Calculated properties

SnGeSe4 in Cmmm, orthorhombic was studied in r²SCAN, where its unit-cell volume equals 309.8 Å³ and its number of formula units Z equals 2.

Ti3Pd4In2 in P-3m1, trigonal was studied in r²SCAN, where its unit-cell volume (9 atoms) equals 148.7 Å³.

La4CuO7 in C2/m, monoclinic was studied in MACE-MPA-0 (machine-learned potential), where its unit-cell volume equals 370.7 Å³ and its number of formula units Z equals 2.

Within rev-vdW-DF2, Hf3Zr2S5Se5 in Cm is found to have a unit-cell volume (30 atoms) of 708.6 Å³ and a volume per atom of 23.62 Å³.

Ta3Ni4 in I4/mmm was studied in GGA-PBEsol, where its unit-cell volume equals 189.2 Å³ and its number of atoms in the cell equals 14.

zirconium(IV) sulfide (ZrS2) in Fm-3m, cubic was studied in LDA, where its unit-cell volume equals 232.2 Å³, its number of formula units Z equals 4 and its volume per atom equals 19.35 Å³.

ScLaSe3 in P21/m, monoclinic was studied in LDA, where its unit-cell volume equals 255.2 Å³ and its number of formula units Z equals 2.

astatine (At) in Cmce, orthorhombic was studied in rVV10, where its unit-cell volume equals 361.9 Å³, its number of atoms in the cell equals 8 and its volume per atom equals 45.24 Å³.

trigonal Se in P3221 was studied in GGA-PBE (remark: doubtful: it relaxed to a cell whose proportions differ from the given one's by over 8%), where its unit-cell volume (3 atoms) equals 89.83 Å³.

Within GGA-PBEsol, LaYSc2O6 in I-42m, tetragonal is found to have a unit-cell volume of 251.1 Å³ and a number of atoms in the cell of 20.

Within LDA, HfGe2Si3N8 in R-3m, rhombohedral is found to have a unit-cell volume (hexagonal axes, 42 atoms) of 398.2 Å³.

LaYSc2O8 in Cm, monoclinic was studied in GGA-PBEsol, where its unit-cell volume equals 291.8 Å³ and its number of atoms in the cell equals 24.

Within PET-MAD-S 1.6 (machine-learned potential), Hf3CN2 in P-3m1, trigonal is found to have a unit-cell volume (Z = 1) of 71.74 Å³.

Ca2MgO3 in Immm was studied in TM, where its unit-cell volume equals 149.7 Å³ and its number of formula units Z equals 2.

Within OFR2, YLu2Au3 in P4/mmm is found to have a unit-cell volume (Z = 1) of 128.9 Å³ and a volume per atom of 21.49 Å³.

MoSiC2 in P3m1 was studied in r²SCAN, where its unit-cell volume equals 46.48 Å³ and its number of atoms in the cell equals 4.

Within r2SCAN+rVV10, Tl4CdTe3 in I4/mcm, tetragonal is found to have a unit-cell volume (32 atoms) of 974.7 Å³ and a volume per atom of 30.46 Å³.

NaCaY(SO4)3 in R3c, rhombohedral was studied in r²SCAN, where its unit-cell volume (hexagonal axes) equals 1665 Å³, its number of formula units Z equals 6 and its volume per atom equals 15.42 Å³.

Within GGA-PBE, BaPbTi2O6 in P4mm, tetragonal is found to have a unit-cell volume of 134.7 Å³ and a number of atoms in the cell of 10.

Within PBE+D3, tetragonal lanthanum oxide fluoride in P4/nmm, tetragonal is found to have a unit-cell volume of 96.05 Å³ and a number of formula units Z of 2.

Cd2Zn4S2TeSe3 in C2, monoclinic was studied in r²SCAN, where its unit-cell volume equals 587.6 Å³ and its number of atoms in the cell equals 24.

Within r²SCAN, Ti2VMo9 in Immm, orthorhombic is found to have a unit-cell volume of 368.8 Å³ and a number of formula units Z of 2.

Within r2SCAN+U, Sr2LaMnGeF5 in P63mc, hexagonal is found to have a unit-cell volume (20 atoms) of 370.6 Å³.

Within WC, Pt2Cu3 in P-3m1 is found to have a unit-cell volume (Z = 1) of 74.81 Å³.